Calculated properties

Within r2SCAN+rVV10, orthorhombic Cs2 In1 P1 in Amm2, orthorhombic is found to have a hole mass along the b-axis of 0.92 m₀, a hole mass along the a-axis of 2.0 m₀ and a hole effective mass along c of 26 m₀.

rhombohedral Ca1 I6 K2 Mn1 in R3̄, rhombohedral was studied in r2SCAN+U+rVV10, where its valence-band hole effective mass within the ab plane equals 4.5 m₀ and its hole effective mass along c equals 1.4 m₀.

rhombohedral La3 Rb4 S8 Sb1 in R3̄m, rhombohedral was studied in r2SCAN+rVV10, where its valence-band hole effective mass within the ab plane equals 0.96 m₀ and its hole effective mass along c equals 17 m₀.

hexagonal Ag1 P2 Rb5 in P6₃/mmc, hexagonal was studied in r2SCAN+rVV10, where its valence-band hole effective mass within the ab plane equals 2.2 m₀ and its hole effective mass along c equals 2.2 m₀.

monoclinic Ca2 K3 Pa1 Te6 in C2/m, monoclinic was studied in r2SCAN+rVV10, where its hole effective mass at 3° from the a axis equals 1.6 m₀, its hole mass along the b-axis equals 1.6 m₀ and its m_h at 3° to the (001) plane normal equals 4.5 m₀.

trigonal Eu2 F2 S1 in P3̄m1, trigonal was studied in r²SCAN, where its valence-band hole effective mass within the ab plane equals 21 m₀.

triclinic C₆H₁₀Br₂HgN₂S₄ in P1̄, triclinic was studied in r2SCAN+rVV10, where its m_h* (14° from b*) equals 5.9 m₀, its hole effective mass at 10° from the a axis equals 10 m₀ and its m_h at 14° to the (001) plane normal equals 16 m₀.

monoclinic Mg1 Pu1 Rb1 Te3 in P2₁/m, monoclinic was studied in r2SCAN+rVV10, where its hole mass along the b-axis equals 0.25 m₀.